Calculated properties

[r2SCAN] SrS2 (I4/mcm): vibrational entropy at 50 K = 9.0 J/(mol K), vibrational entropy at 100 K = 31.8 J/(mol K), vibrational entropy at 200 K = 70.2 J/(mol K), vibrational entropy at 298 K = 96.6 J/(mol K), vibrational entropy at 600 K = 146.7 J/(mol K), vibrational entropy at 1000 K = 184.2 J/(mol K)
[r2SCAN] TlPd3O4 (Fm-3m): vibrational entropy at 50 K = 27.2 J/(mol K), vibrational entropy at 100 K = 64.8 J/(mol K), vibrational entropy at 200 K = 132.8 J/(mol K), vibrational entropy at 298 K = 188.8 J/(mol K), vibrational entropy at 600 K = 308.8 J/(mol K), vibrational entropy at 1000 K = 406.4 J/(mol K)
[r2SCAN] AgPdZr (P6_3/mmc, No. 194): energy above hull (E_hull) = 49 meV per atom, cohesive energy (E_coh) = 4.64 eV atom⁻¹, DOS at the Fermi level = 0.63 per eV per atom, bare Sommerfeld coefficient = 4.44 mJ/(mol K²), crystal density = 9.35 g cm⁻³
[r2SCAN] ScCuAl2 (Cmcm): energy above hull (E_hull) = 0.0 meV per atom, cohesive energy (E_coh) = 4.26 eV atom⁻¹, DOS at the Fermi level = 0.44 per eV per atom, bare Sommerfeld coefficient = 4.16 mJ/(mol K²), crystal density = 4.15 g cm⁻³
[r2SCAN] ZrFeRhSi2 (I-4m2): energy above hull (E_hull) = 49 meV per atom, cohesive energy (E_coh) = 5.79 eV atom⁻¹, DOS at the Fermi level = 0.56 per eV per atom, bare Sommerfeld coefficient = 6.60 mJ/(mol K²), crystal density = 6.90 g cm⁻³
[r2SCAN] Lu2CH2 (P-3m1): energy above hull (E_hull) = 0.0 meV per atom, cohesive energy (E_coh) = 4.91 eV atom⁻¹, DOS at the Fermi level = 0.08 per eV per atom, bare Sommerfeld coefficient = 0.95 mJ/(mol K²), crystal density = 9.69 g cm⁻³
[self-consistent phonons (a learned potential corrected by r²SCAN, on DFT's structure as the potential relaxed it when warm)] AlMnCa2O5 (Ima2, No. 46), temperature: 1000: vibrational entropy at 1000 K from SCPH with an r2SCAN-corrected machine-learning potential = 405.9 J/(mol K), onset temperature of phonon stability (SCPH, ML potential corrected to r²SCAN) = 0.0 K, anharmonicity score at 1000 K for classical nuclei from SCPH with an r²SCAN-corrected ML potential = 0.38
[r2SCAN] Zn5Au6Mn (P2/m, No. 10): energy above hull (E_hull) = 10 meV per atom, cohesive energy (E_coh) = 2.83 eV atom⁻¹, DOS at the Fermi level = 0.27 per eV per atom, bare Sommerfeld coefficient = 7.7 mJ/(mol K²), crystal density = 13.72 g cm⁻³, SOC-corrected formation energy = -0.249 eV atom⁻¹
[r2SCAN] Cu8Ge3 (C2/m, No. 12): energy above hull (E_hull) = 62 meV per atom, cohesive energy (E_coh) = 3.83 eV atom⁻¹, DOS at the Fermi level = 0.31 per eV per atom, bare Sommerfeld coefficient = 8.1 mJ/(mol K²), crystal density = 8.72 g cm⁻³
[PBEsol+DMFT] AgLiTi4 (P4/mmm, No. 123): Sommerfeld parameter γ = 10.950 mJ/(mol K²)
[r2SCAN] FeHf2Ge2 (C2/m, No. 12): energy above hull (E_hull) = 40 meV per atom, cohesive energy (E_coh) = 5.60 eV atom⁻¹, DOS at the Fermi level = 0.40 per eV per atom, bare Sommerfeld coefficient = 4.70 mJ/(mol K²), crystal density = 11.1 g cm⁻³, SOC-corrected formation energy = -0.571 eV atom⁻¹
[r2SCAN] Pt2Ni5Fe (I4/mmm, No. 139): energy above hull (E_hull) = 65 meV per atom, cohesive energy (E_coh) = 5.01 eV atom⁻¹, DOS at the Fermi level = 0.80 per eV per atom, bare Sommerfeld coefficient = 15.12 mJ/(mol K²), crystal density = 12.73 g cm⁻³, SOC-corrected formation energy = -0.097 eV atom⁻¹
[r²SCAN+rVV10] IrSrCl6 (C2/m, No. 12): energy above hull (E_hull) = 70 meV per atom, cohesive energy (E_coh) = 3.63 eV atom⁻¹, DOS at the Fermi level = 0.15 per eV per atom, bare Sommerfeld coefficient = 2.72 mJ/(mol K²), crystal density = 4.13 g cm⁻³, SOC-corrected formation energy = -1.471 eV atom⁻¹
[r2SCAN] Ir2BaSi2 (I4/mmm, No. 139): energy above hull (E_hull) = 57 meV per atom, cohesive energy (E_coh) = 6.03 eV atom⁻¹, DOS at the Fermi level = 0.20 per eV per atom, bare Sommerfeld coefficient = 2.40 mJ/(mol K²), crystal density = 9.35 g cm⁻³, SOC-corrected formation energy = -0.878 eV atom⁻¹
[r²SCAN+rVV10] AlInSe2 (C2/m, No. 12): energy above hull (E_hull) = 82 meV per atom, cohesive energy (E_coh) = 3.70 eV atom⁻¹, DOS at the Fermi level = 0.06 per eV per atom, bare Sommerfeld coefficient = 0.56 mJ/(mol K²), crystal density = 4.38 g cm⁻³
[r²SCAN+rVV10] Ni2SeS3 (P-3m1): energy above hull (E_hull) = 85 meV per atom, cohesive energy (E_coh) = 3.97 eV atom⁻¹, DOS at the Fermi level = 0.41 per eV per atom, bare Sommerfeld coefficient = 5.82 mJ/(mol K²), crystal density = 5.00 g cm⁻³
[r2SCAN] LaCo4Cu (P-6m2): energy above hull (E_hull) = 121 meV per atom, cohesive energy (E_coh) = 4.40 eV atom⁻¹, DOS at the Fermi level = 0.73 per eV per atom, bare Sommerfeld coefficient = 10.32 mJ/(mol K²), crystal density = 8.30 g cm⁻³
[r²SCAN+rVV10] AuTe2Se (C2/m, No. 12): energy above hull (E_hull) = 96 meV per atom, cohesive energy (E_coh) = 2.88 eV atom⁻¹, DOS at the Fermi level = 0.50 per eV per atom, bare Sommerfeld coefficient = 4.68 mJ/(mol K²), crystal density = 8.74 g cm⁻³, SOC-corrected formation energy = -0.005 eV atom⁻¹
[r2SCAN] Nb8SrO14 (Pbam, No. 55): CV,m at 50 K = 53 J/(mol K), CV,m at 100 K = 166 J/(mol K), CV,m at 200 K = 352 J/(mol K), CV,m at 298 K = 444 J/(mol K), CV,m at 600 K = 536 J/(mol K), CV,m at 1000 K = 559 J/(mol K)
[PBEsol+DMFT] Fe4LuGe2 (P4_2/mnm, No. 136): Sommerfeld parameter γ = 64.617 mJ/(mol K²)
[r2SCAN] Ni4Al11 (P-1): energy above hull (E_hull) = 83 meV per atom, cohesive energy (E_coh) = 4.23 eV atom⁻¹, DOS at the Fermi level = 0.30 per eV per atom, bare Sommerfeld coefficient = 10.8 mJ/(mol K²), crystal density = 4.27 g cm⁻³
[PBEsol+DMFT] CoLaH5 (Immm, No. 71), at p = 2 GPa: Sommerfeld parameter γ = 3.409 mJ/(mol K²)
[r2SCAN] Pt3Pd2Ge2 (C2/m, No. 12): energy above hull (E_hull) = 91 meV per atom, cohesive energy (E_coh) = 5.05 eV atom⁻¹, DOS at the Fermi level = 0.36 per eV per atom, bare Sommerfeld coefficient = 5.88 mJ/(mol K²), crystal density = 14.39 g cm⁻³, SOC-corrected formation energy = -0.307 eV atom⁻¹
[r2SCAN] Mn2CaPN (Cmcm, No. 63): CV,m at 50 K = 14.0 J/(mol K), CV,m at 100 K = 51.0 J/(mol K), CV,m at 200 K = 91.5 J/(mol K), CV,m at 298 K = 106.5 J/(mol K), CV,m at 600 K = 119.5 J/(mol K), CV,m at 1000 K = 122.5 J/(mol K)
[r²SCAN+rVV10] Ge2SeS (Pmc2_1, No. 26): vibrational entropy at 50 K = 20.0 J/(mol K), vibrational entropy at 100 K = 54.4 J/(mol K), vibrational entropy at 200 K = 108.8 J/(mol K), vibrational entropy at 298 K = 145.2 J/(mol K), vibrational entropy at 600 K = 212.8 J/(mol K), vibrational entropy at 1000 K = 263.2 J/(mol K)
[r2SCAN] SnPd2Li (Fm-3m, No. 225): energy above hull (E_hull) = 0.0 meV per atom, cohesive energy (E_coh) = 3.90 eV atom⁻¹, DOS at the Fermi level = 0.37 per eV per atom, bare Sommerfeld coefficient = 3.52 mJ/(mol K²), crystal density = 9.02 g cm⁻³, SOC-corrected formation energy = -0.637 eV atom⁻¹
[r2SCAN] Sn2Pd3Na2 (R-3m, No. 166): energy above hull (E_hull) = 2 meV per atom, cohesive energy (E_coh) = 3.44 eV atom⁻¹, DOS at the Fermi level = 0.33 per eV per atom, bare Sommerfeld coefficient = 5.39 mJ/(mol K²), crystal density = 7.18 g cm⁻³, SOC-corrected formation energy = -0.442 eV atom⁻¹
[r2SCAN] CoB (Pnma, No. 62): vibrational entropy at 50 K = 0.6 J/(mol K), vibrational entropy at 100 K = 4.6 J/(mol K), vibrational entropy at 200 K = 17.2 J/(mol K), vibrational entropy at 298 K = 29.6 J/(mol K), vibrational entropy at 600 K = 58.4 J/(mol K), vibrational entropy at 1000 K = 82.2 J/(mol K) [lab value: standard entropy = 30.6 J/(mol K) (298 K)]
[r²SCAN+U] Cr4CoZnO8 (F-43m, No. 216): vibrational entropy at 50 K = 7 J/(mol K), vibrational entropy at 100 K = 36 J/(mol K), vibrational entropy at 200 K = 123 J/(mol K), vibrational entropy at 298 K = 211 J/(mol K), vibrational entropy at 600 K = 416 J/(mol K), vibrational entropy at 1000 K = 584 J/(mol K)
[a learned potential, harmonic, on a structure that the potential relaxed and DFT didn't] Sc3N (R-3m, No. 166): first phononic band gap edge ratio from a machine-learned interatomic potential (upper/lower, 1 when there is no gap) = 1.04, ZPE (MLIP) = 51.7 meV per atom, vibrational entropy at 298 K from a machine-learning potential = 90.8 J/(mol K)
[r2SCAN] Ga3NiSc3 (C2/m, No. 12): energy above hull (E_hull) = 13 meV per atom, cohesive energy (E_coh) = 4.28 eV atom⁻¹, DOS at the Fermi level = 0.49 per eV per atom, bare Sommerfeld coefficient = 8.05 mJ/(mol K²), crystal density = 5.27 g cm⁻³
[r²SCAN+rVV10] Ag2TlCs2Br7 (I4/mmm, No. 139): energy above hull (E_hull) = 40 meV per atom, cohesive energy (E_coh) = 2.77 eV atom⁻¹, DOS at the Fermi level = 0.18 per eV per atom, bare Sommerfeld coefficient = 5.0 mJ/(mol K²), crystal density = 5.22 g cm⁻³, SOC-corrected formation energy = -1.030 eV atom⁻¹